We ran r2SCAN meta-GGA on CdLi2Se2SiTe2 [Fmm2, no. 42] and found that its volume of the unit cell is 869.2 Å³ and its number of atoms in the cell is 32.
We ran r2SCAN meta-GGA on GdLiS3Sr [C2/m, no. 12] and found that its volume of the unit cell is 551.3 Å³ and its number of formula units Z is 4.
When Br2GeNd2 [P-3m1, no. 164] is calculated with HSE06+D3, the volume of the unit cell (Z = 1) is 150.7 Å³.
When Pd3Pt [P63/mmc] is calculated with DFT (PBEsol), the volume of the unit cell (Z = 2) is 118.0 Å³.
We ran DFT (PBEsol) on CHf2Si [Imm2, no. 44] and found that its volume of the unit cell (Z = 2) is 114.1 Å³.
When BiSbTh [Pnma, no. 62] is calculated with r2SCAN+rVV10, the volume of the unit cell (Z = 4) is 366.6 Å³.
When Al6As2PSb3 [Cm, no. 8] is calculated with PET-MAD-S 1.6+D3(BJ) (machine-learned potential), the volume of the unit cell is 607.3 Å³, the number of formula units Z is 2 and the volume per atom is 25.30 Å³.
We ran WC on ordered Mg2Si0.25Ge0.75 [Pm-3m, no. 221] and found that its volume of the unit cell is 257.4 Å³, its number of atoms in the cell is 12 and its volume per atom is 21.45 Å³.
When Pb4Er4HgSe11 [C2/m] is calculated with r2SCAN meta-GGA, the volume of the unit cell (Z = 2) is 1116 Å³.
We ran DFT (PBEsol) on SSc4Se3Te2 [C2, no. 5] and found that its volume of the unit cell is 507.6 Å³, its number of formula units Z is 2 and its volume per atom is 25.38 Å³.
When CdDyGa [P6_3mc, no. 186] is calculated with r2SCAN meta-GGA, the volume of the unit cell is 132.8 Å³ and the number of formula units Z is 2.
When orthorhombic tridymite (O2Si) [C222_1, no. 20] is calculated with HSE06 hybrid DFT, the volume of the unit cell is 371.8 Å³ and the number of atoms in the cell is 24.
When ordered LuP0.25As0.25Sb0.5 [P2/m, no. 10] is calculated with PET-OMAD-S (machine-learned potential), the volume of the unit cell (8 atoms) is 192.9 Å³ and the volume per atom is 24.11 Å³.
We ran DFT-LDA on Ir2CoNi [I-4m2] and found that its volume of the unit cell (8 atoms) is 95.85 Å³.
When ordered GaTa0.5Nb0.5O4 [I-4m2, no. 119] is calculated with DFT-LDA, the volume of the unit cell (24 atoms) is 259.5 Å³.
We ran r2SCAN meta-GGA on N9Nb2Ti7 [R-3m, no. 166] and found that its volume of the unit cell (hexagonal axes) is 526.0 Å³, its number of atoms in the cell is 54 and its volume per atom is 9.740 Å³.
We ran DFT (PBEsol) on As6Ga5In [Pmm2, no. 25] and found that its volume of the unit cell is 282.4 Å³ and its number of atoms in the cell is 12.
When O6PbRu2 [P-31m, no. 162] is calculated with r2SCAN meta-GGA, the volume of the unit cell is 119.8 Å³, the number of atoms in the cell is 9 and the volume per atom is 13.31 Å³.
When O3PbTi [R3m, no. 160] is calculated with HSE06 hybrid DFT, the volume of the unit cell (hexagonal axes) is 187.3 Å³ and the number of formula units Z is 3.
When cubic perovskite HfO3Pb is calculated with DFT (PBE), the volume of the unit cell is 72.30 Å³, the number of formula units Z is 1 and the volume per atom is 14.46 Å³.
We ran DFT (PBE) on HfPtRuSi2 [I-4m2, no. 119] and found that its volume of the unit cell is 157.0 Å³ and its number of formula units Z is 2.
When Ni2CoAlS4 [Cm] is calculated with r2SCAN meta-GGA, the volume of the unit cell is 284.2 Å³ and the number of formula units Z is 2.
We ran r2SCAN meta-GGA on CsAgHfF6 [P4/nmm] and found that its volume of the unit cell (Z = 2) is 363.2 Å³.
When Co10Fe2Mn2NiPd [I4/mmm, no. 139] is calculated with DFT (PBEsol), the volume of the unit cell (Z = 2) is 342.5 Å³ and the volume per atom is 10.70 Å³.